Simulation summary

Within DFT-r2SCAN, MgPt [Pm-3m] is found to have an average QTAIM atomic volume of Mg of 5.0 Å3 and an average QTAIM atomic volume of Pt of 25.8 Å3.

Ag6GeF12 [R-3] was studied in DFT-r2SCAN, where its average phonon frequency of the Ag atoms equals 99 cm^-1, its average phonon frequency of the Ge atoms equals 296 cm^-1 and its average phonon frequency of the F atoms equals 248 cm^-1.

Al2BaZn6 [P4/mmm] was studied in DFT-r2SCAN, where its λ at the reflectance dip equals 580 nm and its R at the reflectance dip equals 64 %.

Nb6RuIn [Pm-3] was studied in DFT-r2SCAN, where its optical dielectric constant (real part, 633 nm) equals -12 and its absorptive part ε_2 of the complex permittivity for 633 nm light equals 31.

GeSiTe3 [P-31m] was studied in r2SCAN+rVV10, where its atomic volume equals 29.1 Å³ per atom.

Within r2SCAN+U, FeMg4O5 [P-1] is found to have an EFG V_zz (Fe) of 18.7 ×10²¹ V/m² and an EFG asymmetry parameter η at the Fe site of 0.24.

TaW3 [Immm] was studied in DFT-r2SCAN, where its stiffness matrix element C44 equals 149 GPa, its stiffness matrix element C55 equals 116 GPa and its stiffness matrix element C66 equals 121 GPa.

Within r2SCAN+rVV10, Al3AuCa3Ge2 [P-62m] is found to have a shear elastic modulus of 59 GPa and a Young's modulus E of 140 GPa.

CsH3P2O7·H2O [P-1] was studied in DFT-r2SCAN, where its band gap pressure coefficient equals 84.4 meV/GPa, its calculated dE_g/d ln V equals -1.59 eV, its calculated hydrostatic deformation potential of the lowest direct gap (dE/d ln V) equals -1.65 eV and its inverse volume compressibility equals 18.9 GPa.

the Li (110)/NiAs (10-10) interface was studied in r2SCAN+rVV10, where its work per unit area to separate the interface into two free surfaces equals 2.39 J m⁻², its smallest cross-interface atomic separation equals 2.44 Å and its V_CPD equals -1.89 eV.

Within DFT-r2SCAN, Cd2Si2AsP3 [C2] is found to have an average electron effective mass of 0.37 mₑ.

Within rev-vdW-DF2, Nb3Se2 [I4/mmm] is found to have a calculated E_gap of 0.00 eV.

Within r2SCAN+rVV10, Cs3Hg2PaSe6 [C2/m] is found to have an energy above the convex hull of 55 meV atom⁻¹, a cohesive energy E_c of 3.37 eV atom⁻¹, a crystal density of 6.16 g cm⁻³ and a DFT+SOC formation energy of -1.137 eV atom⁻¹.

As substituting for Si in LaAg2Si2 [I4/mmm] (1 in 10) was studied in DFT-HSE06, where its DOS near E_F (about ±0.4 eV) equals 0.189 states/eV per atom.

RhPd2Sn4 [C2/m] was studied in DFT-r2SCAN, where its reflectance at 450 nm equals 54 %, its reflectance at 550 nm equals 54 %, its reflectance at 633 nm equals 59 % and its reflectance at 650 nm equals 60 %.

Within r2SCAN+rVV10 with HSE06 band edges, a LiC (101)/hexagonal MoTe2 (0001) junction is found to have a valence band discontinuity ΔE_v (positive if higher in the film) of -1.21 eV and a conduction band discontinuity ΔE_c (positive if higher in the film) of 2.22 eV.